| compound | space group | method | result |
|---|---|---|---|
| Ta3AlC2(0001)/SrAgP(10-10) | - | r2SCAN+rVV10 | shortest interatomic distance across the interface 2.45 Å; dipole potential step across the interface 1.39 eV |
| orthorhombic Mg6GaSn2 | Immm | r²SCAN | D(EF) 0.29 per eV per atom |